DFT results

Formula & Symmetry & System & Functional & Remark & Result \\
\hline
Ta3C2S & P63/mmc & on the lattice of Ta3B2S & MS1 & - & theoretical band gap 0.0 eV \\
tetragonal cesium strontium antimonide (CsSrSb) & P4/nmm & - & r²SCAN+rVV10 & - & ΔHf -1.0 eV/atom \\
BaY2GeN4 & Cmcm & at 300 K & r2SCAN meta-GGA & - & κph ∥ a 9.3 W/mK; lattice thermal conductivity κl in the b direction 6.4 W/mK; κL along c 6.9 W/mK \\
hexagonal Mg(10-10)/trigonal La2O2Se(01-11) & - & - & r²SCAN+rVV10 with HSE06 band edges & this method failed a lab check: a barrier's change between two metals on one substrate & Ec − EF at the interface 0.825 eV; EF − Ev at the interface 2.44 eV \\
orthorhombic Rh-Al compound Rh3Al5 & Cmm2 & - & PET-MAD-S 1.6 (machine-learned potential) & - & lowest ω_opt(Γ) (< 0 if imaginary) -39.26 1/cm \\
Ca3Si2As4 & P21/c & - & r2SCAN meta-GGA & - & theoretical band gap 1.1 eV \\
beta-BaHfP2O8 & - & - & r²SCAN+rVV10 & - & average electron effective mass 0.74 m_0 \\
monoclinic BaSr5Se2Te4 & C2/m & - & HSE06 hybrid DFT & doubtful: it includes the strain energy of another functional's geometry & alloy formation enthalpy from the Immm parent compounds Sr3SeTe2 and Ba3SeTe2 6.038 meV atom⁻¹ \\
orthorhombic strontium rhodium germanide (SrRh3Ge2) & Imma & - & r2SCAN meta-GGA & - & average Bader volume per Sr atom 17.7 Å³; average Bader volume per Rh atom 19.4 Å³; average Bader volume per Ge atom 14.6 Å³ \\
TiFePtGa & F-43m & - & r2SCAN meta-GGA & - & Fe–Ga nearest-neighbor distance 2.63 Å; Ti–Fe nearest-neighbor distance 2.63 Å; Ti–Pt nearest-neighbor distance 2.63 Å \\
monoclinic LaYSiS5 & P21/c & - & r²SCAN+rVV10 & - & ΔHf -1.8 eV/atom \\
trigonal HfTi4Se8Te2 & P-3m1 & neutral Te_i center, 45-atom supercell, referenced to the pure elements & r²SCAN+D3(BJ) & - & energy of formation 2.3 eV \\
monoclinic Sr-Ni-Ga compound Sr2NiGa2 & C2/m & - & r2SCAN meta-GGA & - & density of electronic states at εF 0.65 per eV per atom \\
tetragonal copper cadmium oxide (Cu2CdO4) & I41/a & temperature: 900, bands: hse06, carriers: electrons, doping: 19 & AMSET without the carriers' screening of phonons (r²SCAN's bands fitted to HSE06's, with spin-orbit coupling) & - & electron mobility at 900 K (AMSET) 6 cm² V⁻¹ s⁻¹; electron mobility μe at 900 K along the second-highest-mobility axis (AMSET) 7 cm² V⁻¹ s⁻¹; ratio of POP to total scattering rate for electrons in the pristine crystal at T = 900 K 98 %; intrinsic electron–polar-phonon scattering rate at 900 K 163.2 per ps; electron mobility at n = 10¹⁹ cm⁻³ and 900 K (AMSET) 6 cm² V⁻¹ s⁻¹; electron conductivity σn at 900 K (10¹⁹ electrons/cm³, AMSET) 9 S/cm \\
TiN(001) on TaN-ended Ta2N(−12−11) (ε-Fe2N structure) & - & - & r²SCAN+rVV10 & - & ideal work of separation 3.26 J m-2; work of adhesion (lesser of the work of separation and twice the metal surface energy) 3.26 J m-2; contact angle 33.8 deg; interfacial distance 2.07 Å \\
monoclinic Mn4(C2O4)(PO4)2·2H2O & P21/c & - & r²SCAN+U+rVV10 & - & H–O nearest-neighbor distance 0.98 Å; C–O nearest-neighbor distance 1.25 Å; P–O nearest-neighbor distance 1.53 Å; Mn–O nearest-neighbor distance 2.11 Å \\